Within r2SCAN meta-GGA, half-Heusler TiPtSn is found to have a volume of the conventional unit cell of 237.0 Å³ and a number of formula units Z of 4.
Within r2SCAN meta-GGA, ZrPd2Ga (space group Fm-3m) is found to have a unit cell volume of 264.0 Å³, a number of formula units Z of 4 and a volume per atom of 16.50 Å³.
Within PBEsol+D3, KLi2P (space group Pmmn) is found to have a cell volume of 164.7 Å³ and a number of atoms in the cell of 8.
La3Pd7Ga2 (space group I4/mmm) was studied in r2SCAN meta-GGA, where its cell volume V equals 485.8 Å³, its number of atoms in the cell equals 24 and its volume per atom equals 20.24 Å³.
LiCrSe2 (space group P-3m1) was studied in r2SCAN meta-GGA, where its unit cell volume equals 73.84 Å³, its number of formula units Z equals 1 and its volume per atom equals 18.46 Å³.
ordered Hf₀.₅Ti₀.₅Au (space group C2/m) was studied in r2SCAN meta-GGA, where its unit cell volume (16 atoms) equals 290.3 Å³.
Within DFT (PBEsol), CsYSnCl₆ (space group P312) is found to have a unit cell volume of 330.0 Å³ and a number of formula units Z of 1.
Within TPSS, Nb₃VGa₂C₂ (space group P3m1) is found to have a cell volume V of 111.2 Å³, a number of atoms in the cell of 8 and a volume per atom of 13.90 Å³.
C₂₃H₃₈N₂O (space group C2) was studied in r²SCAN+rVV10, where its conventional cell volume equals 994.6 Å³ and its number of formula units Z equals 2.
RuRh₂Pt (space group I4/mmm) was studied in r2SCAN meta-GGA, where its unit cell volume equals 112.2 Å³, its number of atoms in the cell equals 8 and its volume per atom equals 14.02 Å³.
Within r2SCAN meta-GGA, Ag₂HgGeSe₃Te (space group Cm) is found to have a volume of the conventional unit cell (16 atoms) of 445.6 Å³.
LuYGa2O6 (space group Imm2) was studied in DFT (PBEsol), where its unit cell volume (20 atoms) equals 218.1 Å³.
Within r2SCAN meta-GGA, Pb₂CdS₃ (space group P3̄m1) is found to have a volume of the conventional unit cell of 146.3 Å³ and a number of formula units Z of 1.
Within DFT (PBEsol), copper indium oxide (CuInO₂) (space group C2) is found to have a conventional cell volume of 209.1 Å³, a number of atoms in the cell of 16 and a volume per atom of 13.07 Å³.
Within PET-MAD-S 1.6 (machine-learned potential), LiCu₂AgZrSe₄ (space group P4̄2m) is found to have a conventional cell volume of 209.5 Å³, a number of formula units Z of 1 and a volume per atom of 23.28 Å³.
RhAuSn₂ (space group P3̄m1) was studied in DFT (PBEsol), where its volume of the conventional unit cell (Z = 1) equals 81.23 Å³.
S₃O₈ (space group P1) was studied in r2SCAN meta-GGA, where its volume of the unit cell (11 atoms) equals 174.3 Å³.
Within SevenNet-l3i5 (machine-learned potential), Cu6SnGa (space group Pmm2) is found to have a volume of the conventional unit cell (Z = 1) of 107.8 Å³.
Cu₄Mg₇GaAl₄Se₁₆ (space group P4̄) was studied in r2SCAN meta-GGA, where its unit cell volume (Z = 2) equals 1539 Å³.
C₁₂H₁₂N₂O₅SZn (space group P1̄) was studied in r²SCAN+rVV10, where its volume of the conventional unit cell (66 atoms) equals 635.6 Å³ and its volume per atom equals 9.630 Å³.
Cu2SnS3 (space group Imm2) was studied in DFT (PBEsol), where its conventional cell volume equals 234.3 Å³ and its number of atoms in the cell equals 12.
Within r2SCAN meta-GGA, Sn2LaTaO6 (space group R-3) is found to have a volume of the conventional unit cell (hexagonal axes, 30 atoms) of 460.9 Å³.
Within r²SCAN+rVV10, Ca3LaSe4 (space group Cmmm) is found to have a unit cell volume of 421.3 Å³ and a number of formula units Z of 2.
Within PET-OMat-S (machine-learned potential), CsCl-type LuAu is found to have a cell volume V (Z = 1) of 43.83 Å³.